Calculated properties

Q: What does HSE give for RuBiAs [P21/c]?
A: The calculated band-gap energy is 0.00 eV.

Q: What does r²SCAN shifted to the HSE06 gap give for Lu₃BiSn₄O₁₄ [R3̄m]?
A: The static index of refraction (electronic only) is 2.03, the optical permittivity ε_opt is 4.13, the refractive index at 589 nm is 2.07, the optical anisotropy Δn in the long-wavelength limit is 0.001, the optical birefringence at 589 nm is 0.002 and the constringence is 36.

Task: estimate the rVV10 result for C₇H₈S [P2₁] ((010) in-plane biaxial strain of +2.4%).
Answer: average electron effective mass 1.36 m0

Q: What does DFT-LDA give for neutral As(P) in In₂Ga₂PAs₃ [Fmm2] (relative to the pure elements, supercell of 32 atoms) (remark: doubtful: it includes the strain energy of another functional's geometry)?
A: The defect formation energy is -0.02 eV.

Task: estimate the r²SCAN result for NiCu3 [P-6m2].
Answer: minimum Cu–Cu interatomic distance 2.50 angstrom and minimum Ni–Ni interatomic distance 2.50 angstrom

Task: estimate the r²SCAN result for V₂CrB₂ [P4/mbm].
Answer: ε″ (interband, 0.5 eV) 60, ε″ (interband, 0.75 eV) 57, ε″ (interband, 1 eV) 52, ε″ (interband, 1.25 eV) 41, ε″ (interband, 1.5 eV) 31 and ε″ (interband, 2 eV) 25

Task: estimate the GW (G₀W₀@r²SCAN) result for Al₄GaP₄As [Imm2].
Answer: calculated Eg^dir 2.524 eV

Task: estimate the r²SCAN shifted to the HSE06 gap result for KScCl₂F₂ [P4/mmm].
Answer: no(589 nm) 1.56 and index of refraction along c at a wavelength of 589 nm 1.68

Q: What does rVV10 give for Y₄O₄I₃Br [Cm]?
A: The G_VRH is 14.73 GPa, the Young's modulus E in the Hill approximation is 38.59 GPa and the Poisson's ratio (Hill) is 0.309.

Q: What does r²SCAN give for La(CN2)Br [P21/m]?
A: The average electron effective mass is 2.50 m0.

Task: estimate the r²SCAN+U+rVV10 result for PbMn₂I₈ [C2/m].
Answer: magnitude of ms(Mn) with SOC 4.47 μB

Q: What does r²SCAN+U give for CaMg₁₄NiO₁₆ [Pmmm]?
A: The heat of formation is -2.92 eV atom⁻¹.

Q: What does r²SCAN give for RaHg4 [I4/mmm]?
A: The lightness in the CIE L*a*b* color space is 83, the CIE 1976 a* coordinate is -1, the CIE 1976 b* coordinate is 6 and the C* value in CIELAB color space is 6.

Q: What does r²SCAN give for Ca2Au2Hg3 [Cmmm]?
A: The heat of formation is -0.57 eV atom⁻¹.

Task: estimate the r²SCAN+rVV10 result for AgMn₂InSe₄ [I4̄2m].
Answer: gravimetric heat capacity at constant volume (298 K) 0.294 kJ/(kg K)

Task: estimate the r²SCAN result for Au₂HgSnS₃Te [Cm].
Answer: theoretical density 7.184 g cm⁻³, mean NN distance 2.437 angstrom, cell length a 8.801 angstrom, length of lattice vector b 8.116 angstrom, length of lattice vector c 7.402 angstrom and lattice angle β of the conventional cell 125.0 degrees

Task: estimate the r²SCAN+U result for Fe₂O₂(TeO₃) [P2₁/c].
Answer: conduction-band density-of-states effective mass 10 m0, effective DOS Nc (T = 300 K) 8.5e+20 cm^-3, energy offset of the next same-spin conduction band 0.00 eV, hole mass 6.6 m0, density-of-states mass md* for holes 6.3 m0 and effective density of states at the valence band edge at 300 K 3.9e+20 cm^-3

Q: What does HSE give for a (101) slab of Ba₂SrIn₂O₆ [I4/mmm] (outermost layer InO, subsurface O, from the bulk band edges)?
A: The surface EA is 2.67 eV.

Task: estimate the HSE result for LaPuN3 [P-1].
Answer: calculated lowest direct bandgap 1.68 eV

Task: estimate the HSE result for Hg₃BeSe₄ [I4̄2m].
Answer: calculated band-gap energy 0.76 eV

Task: estimate the r²SCAN+U result for Zn2MnSbO6 [P1].
Answer: net spin moment 0.00 Bohr magnetons per atom

Q: What does r²SCAN+U give for BaMnO(BO₃) [Pnma]?
A: The ⟨μ_spin(Mn)⟩ including induced moments is 4 μB.

Q: What does r²SCAN give for Ag₄In₃Sn [Pmm2]?
A: The modulus of elasticity in shear is 15.7 GPa, the modulus of elasticity in tension is 43.5 GPa, the ν is 0.39, the theoretical density is 8.71 g cm⁻³, the hydrostatic bulk modulus is 62.4 GPa and the AU is 1.6.

Q: What does r²SCAN give for Ag₅Al₄ [C2/m]?
A: The modulus of elasticity in shear is 32.4 GPa, the modulus of elasticity in tension is 87.9 GPa, the ν is 0.36, the theoretical density is 7.27 g cm⁻³, the hydrostatic bulk modulus is 101 GPa and the AU is 0.77.